First-principles data

Crystal; Space group; Method; Remark; Result
orthorhombic CaMn4Zn4Ge4; Imm2; r²SCAN; -; "cell volume 418.1 Å³; number of formula units Z 2"
tetragonal ordered Cd0.5Hg0.5Te; P-4m2; PBE; -; "unit cell volume 146.6 Å³; number of atoms in the cell 4"
FeCoSe; P-3m1; LDA; -; cell volume V (Z = 2) 85.88 Å³
tetragonal Ca3Ag2Zn; P4/mmm; PET-MAD-S 1.6 (machine-learned potential); -; "unit cell volume (6 atoms) 148.7 Å³; volume per atom 24.78 Å³"
tetragonal CrPt2Zn; P4/mmm; SevenNet-l3i5 (machine-learned potential); doubtful: it relaxed to a cell whose proportions differ from the given one's by over 8%; "unit cell volume 57.88 Å³; number of atoms in the cell 4"
trigonal Zr2CCl2; P-3m1; r²SCAN; -; "volume of the unit cell (5 atoms) 95.20 Å³; volume per atom 19.04 Å³"
orthorhombic Ti2Rh2Co3Ni; Fmmm; MACE-MPA-0 (machine-learned potential); -; unit cell volume (Z = 4) 406.6 Å³
trigonal In2GaAsSb2; P3m1; rev-vdW-DF2; -; cell volume V (12 atoms) 385.8 Å³